Computed values

[r2SCAN] magnesium (Mg) (I4/mmm, #139), (110) surface plane, outermost layer Mg, subsurface Mg: outward displacement of the outermost Mg atoms relative to the slab centre = 0.02 Å
[r2SCAN+rVV10] C11H5N3O4 (P-1, #2): formation energy relative to the convex hull = 509 meV atom⁻¹, E_coh per atom = 5.33 eV per atom, ρ = 1.63 g/cm^3
[r2SCAN+rVV10] NpB6O12 (P1, #1): bulk elastic modulus = 51 GPa
[r2SCAN+SOC] RuCs2Br2Cl4 (I4/mmm, #139): orbital moment of Ru for a-axis magnetisation = 0.114 Bohr magnetons, orbital moment of Br for a-axis magnetisation = 0.000 Bohr magnetons
[r2SCAN+rVV10 with HSE06 band edges] SnHg2Rb2Te4 (C2/m, #12), Hg-on-Sn antisite, in the growth that favours it most: formation energy in the +2 charge state with the Fermi level at the valence band maximum = 0.70 eV, formation energy in the +1 charge state with the Fermi level at the valence band maximum = 0.75 eV, formation energy in the 0 charge state with the Fermi level at the valence band maximum = 0.24 eV, formation energy in the -2 charge state with the Fermi level at the valence band maximum = 2.44 eV
[r2SCAN] MnBa2P2O8 (C2/m, #12): computed Eg = 1.74 eV
[r2SCAN+rVV10 with HSE06 band edges] tetraindium triselenide (In4Se3) (Pnnm, #58), O substitutional on Se, site 4g at 0.35 0.1 0, in the growth that favours it most: energy of defect formation with the Fermi level at the gap centre = 0.89 eV
[HSE06+D3] alpha-sodium tetraborate (P-1, #2): computed Eg (direct) = 6.55 eV
[r2SCAN+rVV10] Bi10Se3 (R-3m, #166): DOS at the Fermi level = 0.072 per eV per atom
[EAM (force field)] AlCoTa4 (P4/mcc, #124): lowest optical phonon frequency at Γ (imaginary shown as negative) = 52.71 cm-1
[r2SCAN+rVV10] SnMgTl2S4 (I-42m, #121): principal component of the electric field gradient at the tin site = -4.92 ×10²¹ V/m², η of the EFG at Sn = 0.00, principal component of the electric field gradient at the sulfur site = 12.3 ×10²¹ V/m², η of the EFG at S = 0.02, magnitude of e²qQ/h at the S site = 20.6 MHz, max. NQR freq. (S) = 10.3 MHz
[r2SCAN] BaMn3P3O12 (Imma, #74): computed Eg = 0.16 eV
[r2SCAN] U2PaNa3N6 (C2/m, #12): n-type DOS effective mass = 11 m0, electron effective density of states (Nc) at 300 K = 9e+20 cm⁻³, energy of the next same-spin conduction band above the lowest conduction band = 0.00 eV, effective hole mass = 20 m0, hole density-of-states effective mass = 22 m0, effective DOS Nv (T = 300 K) = 2.6e+21 cm⁻³
[r2SCAN] Os4Zr11 (Fm-3m, #225): N_4d(EF) of Zr in states/(eV·Zr atom) = 0.83, N_5d(EF) of Os in states/(eV·Os atom) = 0.31
[Boltzmann equation in r2SCAN+rVV10] AlCd2AgTe4 (I-42m, #121): ratio of κL in the most conductive direction to that in the least conductive at 300 K (Boltzmann transport, r²SCAN) = 1.00, smallest eigenvalue of the κL tensor at 300 K (r2SCAN-BTE) = 2.11 W m⁻¹ K⁻¹, mean relative phonon linewidth at 300 K (dispersion-corrected r2SCAN) = 2.7 %, r2SCAN BTE lattice thermal conductivity at 300 K, averaged over x, y and z = 2.11 W m⁻¹ K⁻¹
[r2SCAN] Ga2Rh4CoCr (P4/mmm, #123): C11 = 364 GPa, C12 = 106 GPa, C13 = 176 GPa, C33 = 294 GPa, C44 = 129 GPa, C66 = 67.5 GPa
[r2SCAN with HSE06 band edges] ZnSiAsP (Cc), Si on Zn's site, in the growth that favours it most: formation energy in the +2 charge state with the Fermi level at the valence band maximum = -0.47 eV, formation energy in the +1 charge state with the Fermi level at the valence band maximum = 0.76 eV, formation energy in the 0 charge state with the Fermi level at the valence band maximum = 2.34 eV, formation energy in the -1 charge state with the Fermi level at the valence band maximum = 4.39 eV, formation energy in the -2 charge state with the Fermi level at the valence band maximum = 6.40 eV
[rVV10] C4H4O2 (P21, #4), at 2 GPa: conduction-band effective mass = 1.65 m0
[r2SCAN] Mn2TaB4 (Immm, #71): 5d orbital population per Ta atom (occupied states) = 4.0, centre of gravity of the occupied Ta 5d states with respect to the Fermi energy = -4.84 eV, 3d orbital population per Mn atom (occupied states) = 5.7, centre of gravity of the occupied Mn 3d states with respect to the Fermi energy = -2.78 eV, 2p orbital population per B atom (occupied states) = 2.6, centre of gravity of the occupied B 2p states with respect to the Fermi energy = -5.68 eV
[CCSD(T) embedded in RPA+] garnet YAG, diffusion of interstitial C, q=-2 (remark: this method missed its lab check): energy barrier for migration in three dimensions = 1.46 eV
[N12] Ni2ScSi3 (I4/mmm, #139): density of states N(E) averaged over approximately EF ± 0.4 eV = 0.477 states/eV per atom
[PBEsol] Ga4NP2Sb (P3m1), +2% uniaxial strain along [1-100], other dimensions held (remark: without LO-TO splitting): ω_max(Γ) = 583 cm-1
[r2SCAN+U] In3NiNa4O8 (R-3m, #166): computed Eg = 0.00 eV
[r2SCAN] ZrMoMn (Imma): maximum sphere-projected spin moment = 2.75 Bohr magnetons, stabilization energy of the best altermagnetic state over the best competing magnetic state = -188 meV per magnetic atom